Calculated properties

With PET-OMat-S (machine-learned potential), we obtain for MnZrF6 (R-3, rhombohedral) a cell volume V (hexagonal axes, 24 atoms) of 430.6 Å³ and a volume per atom of 17.94 Å³.

With PW91, we obtain for NaCl-type NaH a cell volume V (Z = 4) of 114.4 Å³.

Calculations on CdSc2SnO6 (R3) with DFT-r2SCAN yield a cell volume V (hexagonal axes, 30 atoms) of 372.3 Å³ and a volume per atom of 12.41 Å³.

With r²SCAN+SOC, we obtain for LiCuInAlTe4 (I-4, tetragonal) a cell volume V of 481.0 Å³, a number of formula units Z of 2 and a volume per atom of 30.06 Å³.